Q: What does r²SCAN give for rock-salt titanium nitride (space group Fm-3m, no. 225)?
A: The spread of the superconducting gap over the Fermi surface in r2SCAN, with any correction for spin-orbit coupling is 36 %, the London penetration depth without defects is 33 nm, the coherence length without defects in r2SCAN, with any correction for spin-orbit coupling is 49 nm, the product of λ and the phonons' mean square energy in r2SCAN, with any correction for spin-orbit coupling is 1271 meV² and the logarithmic mean energy of the phonons that couple in r2SCAN, with any correction for spin-orbit coupling is 33.6 meV.